DFT results

PET-OMat-S (machine-learned potential) gives Cr2As [P4/nmm] a unit cell volume (Z = 2) of 80.14 Å³.
r2SCAN+rVV10 predicts that sodium tetratungstate [P-1] has a unit cell volume of 256.7 Å³ and a number of formula units Z of 1.
PET-OMAD-S (machine-learned potential) gives Nb7Au [P4/mmm] a cell volume of 139.3 Å³ and a number of formula units Z of 1.
r²SCAN predicts that Hf2ZrInN [P4/mmm] has a volume of the conventional unit cell (Z = 1) of 89.85 Å³.
r²SCAN gives IrCu [R-3m] a unit-cell volume (hexagonal axes, Z = 3) of 78.56 Å³ and a volume per atom of 13.09 Å³.
r2SCAN+rVV10 gives InSiTe3 [P-31m] a cell volume V (Z = 2) of 312.8 Å³ and a volume per atom of 31.28 Å³.
r²SCAN gives NiIrB [F-43m] a volume of the conventional unit cell of 130.0 Å³ and a number of atoms in the cell of 12.
PET-OMat-S (machine-learned potential) gives WPd3 [Pm-3m] a cell volume V (Z = 1) of 61.08 Å³.
PET-OMat-S (machine-learned potential) predicts that WCoIrRh [I-4m2] has a cell volume (Z = 2) of 110.7 Å³ and a volume per atom of 13.83 Å³.
Stillinger-Weber (force field) predicts that Zn6Se3Te2S [P1] has a unit-cell volume of 275.3 Å³ and a number of formula units Z of 1.
r2SCAN+rVV10 gives C5H15NO6P2 [P-1] a unit-cell volume of 486.6 Å³ and a number of atoms in the cell of 58.
r2SCAN+U gives SrW2O6 [Pbcn] a cell volume V (36 atoms) of 472.3 Å³ and a volume per atom of 13.12 Å³.
r²SCAN gives BaYTi2O6 [P4/mmm] a unit-cell volume (10 atoms) of 121.4 Å³.
r²SCAN gives barium titanium sulfide [Pnma] a volume of the unit cell (Z = 4) of 447.8 Å³.
r²SCAN gives Ho5Ni3Be [C2/m] a unit cell volume of 749.5 Å³ and a number of atoms in the cell of 36.
GGA-PBEsol predicts that In5BN6 [P31m] has a unit cell volume of 160.1 Å³ and a number of atoms in the cell of 12.
HSE06+D3 predicts that BiSbSe3 [Pnma] has a cell volume V of 520.4 Å³ and a number of formula units Z of 4.
MS2 gives beta-LiPb [Pm-3m] a volume of the conventional unit cell of 42.99 Å³, a number of atoms in the cell of 2 and a volume per atom of 21.49 Å³.
r²SCAN predicts that CsMn(CN)3 [Fm-3m] has a unit cell volume of 1071 Å³ and a number of atoms in the cell of 64.
r²SCAN predicts that CsClF2 [Pnnm] has a cell volume V of 211.0 Å³, a number of formula units Z of 2 and a volume per atom of 26.38 Å³.
PET-OMat-S (machine-learned potential) predicts that CdFeGe2O6 [C2/c] has a unit cell volume of 506.6 Å³ and a number of atoms in the cell of 40.
GGA-PBE gives B2 AuZn [Pm-3m] a unit cell volume of 32.11 Å³, a number of formula units Z of 1 and a volume per atom of 16.05 Å³.
r²SCAN predicts that NbVNi3 [Cmcm] has a unit cell volume of 249.6 Å³ and a number of atoms in the cell of 20.
r²SCAN gives LiLa3MgO6 [R-3c] a volume of the unit cell (hexagonal axes, Z = 6) of 858.0 Å³ and a volume per atom of 13.00 Å³.